DFT results

Task: estimate the r2SCAN meta-GGA result for Hf2Zr3Rh in Cmmm.
Answer: dNN(Hf–Rh) 2.71 Å, dNN(Zr–Rh) 3.00 Å and dNN(Hf–Zr) 3.06 Å

Q: What does PBEsol+DMFT give for MnRh4CuGa2 in P4/mmm?
A: The largest screened d-shell local moment in the paramagnetic phase is 3.794 Bohr magnetons and the instantaneous d-shell moment (maximum over sites) is 3.928 Bohr magnetons.

Task: estimate the r2SCAN meta-GGA result for Mg4PdPt3 in R-3m.
Answer: atomic volume 15.5 Å3/atom

Q: What does r2SCAN meta-GGA give for Ta2AuC in R-3m?
A: The atomic volume is 14.8 Å3/atom.

Q: What does r2SCAN meta-GGA give for BaAgCuSiTe4 in Cc?
A: The theoretical density is 5.52 g/cm³, the energy above the lowest-energy combination of other phases is 16 meV/atom and the E_coh is 3.45 eV per atom.

Task: estimate the r2SCAN+rVV10 with HSE06 band edges result for Nb_Zr in 1T-zirconium disulphide.
Answer: E_ZPL (hole capture, initial charge 0) 1.01 eV, reorganization energy for hole capture by the q = 0 defect 0.28 eV, average phonon energy ⟨ħω⟩ for hole trapping at a defect of charge 0 35 meV, HR factor S, lower limit (h⁺ capture, charge state 0) 7.8, classical nonradiative hole-trapping barrier (defect charge 0 before capture) 0.48 eV and vertical emission energy for radiative hole capture by the 0 state 0.73 eV

Task: estimate the r2SCAN+U shifted to the HSE06 gap result for Sr2TiMoO6 in C2/m.
Answer: calculated offset of the absorption onset above the band gap 0.52 eV, threshold energy for direct absorption of 10 per micrometer 2.53 eV, direct optical absorption coefficient α at λ = 589 nm 1.3 per μm and ideal solar cell efficiency for a 0.5 μm thick absorber with direct absorption only 9.1 %

Task: estimate the r2SCAN+rVV10 result for AlSbO3 in R-3.
Answer: shear elastic modulus 35 GPa and Young modulus 86 GPa

Q: What does r2SCAN meta-GGA give for Sc2GaGe2 in P4/mbm?
A: The absolute value of the nuclear quadrupole coupling constant of gallium is 14.9 MHz, the highest ν_NQR(Ga) is 7.44 MHz, the electric field gradient (EFG) Vzz at germanium nuclei is -10.8 ×10²¹ V/m², the EFG asymmetry parameter η at the Ge site is 0.08, the absolute value of the nuclear quadrupole coupling constant of germanium is 51.3 MHz and the highest ν_NQR(Ge) is 8.54 MHz.

Q: What does r2SCAN meta-GGA give for the CaRh3B2(11-20) surface in P6/mmm (outermost layer half a layer of Rh, subsurface CaRhB2)?
A: The out-of-plane displacement of outer rhodium atoms (positive away from the slab centre) is -0.07 Å.

Q: What does r2SCAN+rVV10 give for Ba4U3S10 in I4/mmm?
A: The average Ba Bader charge is 1.57 e, the average U Bader charge is 2.06 e and the average S Bader charge is -1.25 e.

Q: What does r2SCAN+rVV10 with HSE06 band edges give for Nb on Ti's site in Ba3TiS5 in I4/mcm (remark: further charges may be stable)?
A: The emission FWHM at room temperature for hole capture in charge state 0 is 0.36 eV.

Q: What does r2SCAN+rVV10 give for Rb4Sm3NpS8 in R-3m?
A: The mh* (ab plane) is 1.5 m_e and the c-axis hole mass mh,c is 27 m_e.

Task: estimate the r2SCAN+rVV10 result for Cs2NaRuCl6 in P-3m1.
Answer: average Bader volume per Cs atom 37.4 Å3, average Bader volume per Na atom 8.2 Å3, average Bader volume per Ru atom 13.5 Å3 and average Bader volume per Cl atom 30.2 Å3

Task: estimate the r2SCAN meta-GGA result for La2CuZn in P4/mmm.
Answer: unscreened intraband plasma energy 4.39 eV, lowest of the three principal unscreened plasma energies 4.32 eV, lowest plasmon frequency 11.59 eV, Q_LSP (−ε′/ε″) at 633 nm 0.22, solar absorptance at zero transmittance 39 % and luminous transmittance T_lum for a 10 nm thin film 26 %

Q: What does r2SCAN+rVV10 give for C7H8N2O4 in P-1?
A: The average Bader volume per C atom is 9.0 Å3, the average Bader volume per H atom is 4.2 Å3, the average Bader volume per O atom is 17.2 Å3 and the average Bader volume per N atom is 14.5 Å3.

Q: What does r2SCAN+rVV10 give for potassium lanthanum sulfide (KLaS2) in R-3m?
A: The theoretical density is 3.51 g/cm³, the energy above the lowest-energy combination of other phases is -108 meV/atom and the E_coh is 5.03 eV per atom.

Q: What does r2SCAN meta-GGA give for MnNi9Al2 in P4/mmm?
A: The μ_0M_s is 0.64 T and the spin polarization at the Fermi level is -33 %.

Task: estimate the HSE06 hybrid DFT result for Cs8Pb7CdO12 in R3.
Answer: calculated energy gap 2.46 eV

Q: What does r2SCAN+rVV10 give for RbLiOsBr6 in P312?
A: The avg. spin mag. moment per Os (own + induced) is 2 Bohr magnetons.

Task: estimate the r2SCAN meta-GGA result for RuZn3 in Pm-3m.
Answer: plasma frequency ωp 4.87 eV, RMS Fermi velocity 6.06 ×10⁵ m/s and ρ0 × λ 13.0 ×10⁻¹⁶ Ω m²

Task: estimate the HSE06 hybrid DFT result for Mn3B4 in Immm.
Answer: formation energy per atom -0.11 eV per atom
Measurements on it find a formation enthalpy of -236.4 kJ/mol (orthorhombic, 298 K).

Q: What does r2SCAN meta-GGA give for In4LiI5 in R-3m?
A: The softest optical mode frequency at q = 0 (negative if unstable) is 22.41 cm⁻¹.

Task: estimate the HSE06 + spin-orbit coupling result for mobile holes (h⁺) in CuAlSnSe4 in I-4.
Answer: thermopower at room temperature for a doping level of 1e+18 cm⁻³ 497 μV K⁻¹, thermopower at room temperature for a doping level of 1e+19 cm⁻³ 309 μV K⁻¹, thermopower at room temperature for a doping level of 1e+20 cm⁻³ 159 μV K⁻¹ and thermopower at room temperature for a doping level of 1e+21 cm⁻³ 65 μV K⁻¹

Q: What does BEEF-vdW give for ScPtZn in P-62m?
A: The atomic volume is 17.9 Å3/atom.

Q: What does r2SCAN+rVV10 give for Cd2Zn2TeS3 in C2?
A: The bulk modulus B is 64 GPa.

Task: estimate the r2SCAN+rVV10 result for K47Mg8Hg2I63 in Pmm2.
Answer: theoretical density 3.24 g/cm³, energy above the lowest-energy combination of other phases 46 meV/atom and E_coh 2.78 eV per atom

Task: estimate the r2SCAN+U result for ilmenite-type cobalt titanium trioxide.
Answer: avg. spin mag. moment per Co (own + induced) 3 Bohr magnetons

Task: estimate the r2SCAN meta-GGA result for CdZn4Se4Te in R3m ((11-20)-plane biaxial strain: +1.6%, cell clamped out of plane).
Answer: softest optical mode frequency at q = 0 (negative if unstable) 27.65 cm⁻¹

Task: estimate the HSE06 hybrid DFT result for Na4NiI6F in Cm.
Answer: maximum absolute local magnetic moment on Ni (atomic-sphere integration) 1.56 Bohr magnetons and maximum absolute local magnetic moment on I (atomic-sphere integration) 0.26 Bohr magnetons

Task: estimate the r2SCAN+rVV10 result for Sr2NiRh in R3m.
Answer: formation energy per atom -0.15 eV per atom

Q: What does DFT (PBEsol) give for MgHfNi4 in F-43m ((001) plane strained biaxially by -3.6%)?
A: The density of electronic states g(E) within roughly 0.2 eV on either side of the Fermi level is 0.642 states/eV per atom, the E(ε) − E(0) is 29.34 meV/atom and the avg. in-plane stress (+ = tension) is -10.50 GPa.